Calculated properties

Compound, Symmetry, Theory, Volume of the conventional unit cell [Å³], Number of formula units Z
trigonal AlIn2N2Sb, No. 156, DFT (PBEsol), 108.0, 1